Calculated properties

According to DFT-PBE, rhombohedral samarium vanadium carbide (Sm2V17C3) in R-3m has a conventional cell volume (hexagonal axes, Z = 3) of 951.7 Å³.
According to DFT-r2SCAN, cubic cesium sodium titanium bromide (Cs2NaTiBr6) in Fm-3m has a conventional cell volume of 1327 Å³ and a number of atoms in the cell of 40.
According to DFT-r2SCAN, Li7MgN3 in Amm2 has a conventional cell volume (Z = 2) of 264.9 Å³ and a volume per atom of 12.04 Å³.
According to PET-OMat-S (machine-learned potential), tetragonal intermetallic WPt8 in I4/mmm has a conventional cell volume (18 atoms) of 280.2 Å³ and a volume per atom of 15.56 Å³.